## Al3Cl12Ho (P3112, trigonal)
r2SCAN+rVV10 results
unit cell volume: 1411 Å³
number of formula units Z: 3

## Al5Si (Cmmm, orthorhombic)
r²SCAN results
unit cell volume (12 atoms): 186.0 Å³

## InRbS2 (I4/mcm, tetragonal)
optB88-vdW results
volume of the conventional unit cell (16 atoms): 445.5 Å³
volume per atom: 27.84 Å³

## Ta3NbSe8 (P-3m1)
HSE06+D3(BJ) results
unit cell volume (12 atoms): 242.0 Å³
volume per atom: 20.17 Å³

## AlAsMn2 (P21, monoclinic)
CHGNet 0.3.0 (machine-learned potential) results
unit cell volume (8 atoms): 104.8 Å³
volume per atom: 13.10 Å³

## BSc3Sn (Pm-3m, cubic)
r²SCAN results
cell volume (5 atoms): 100.8 Å³

## MoO6W (P21/m, monoclinic)
SevenNet-0 (machine-learned potential) results
unit-cell volume: 232.4 Å³
number of formula units Z: 2

## CsGa4As3Se2 (P-4m2)
r²SCAN results
unit-cell volume (Z = 1): 256.2 Å³

## O6Sr2VY (Fm-3m, cubic)
CHGNet 0.3.0 (machine-learned potential) results
unit cell volume: 555.1 Å³
number of formula units Z: 4

## tin dioxide (P6222, hexagonal)
AM05 results
conventional cell volume (9 atoms): 204.9 Å³

## Heusler AlRu2Ta (Fm-3m, cubic)
DFT-LDA results
cell volume V (Z = 4): 225.0 Å³

## alpha-germanium selenide (Pnma, orthorhombic)
rev-vdW-DF2 results
volume of the unit cell: 189.1 Å³
number of atoms in the cell: 8
volume per atom: 23.64 Å³

## AlCOSc (P63mc, hexagonal)
r²SCAN results
conventional cell volume: 92.96 Å³
number of atoms in the cell: 8

## B2Ga2PSb3 (R3m, rhombohedral)
GGA-PBE results
unit cell volume (hexagonal axes): 526.4 Å³
number of formula units Z: 3
volume per atom: 21.93 Å³

## ErHfZnSi2 (Pmmn)
r²SCAN results
cell volume V (Z = 8): 717.2 Å³

## TlMoHBr6 (C2)
r2SCAN+U+rVV10 results
unit cell volume (Z = 2): 536.0 Å³
volume per atom: 29.78 Å³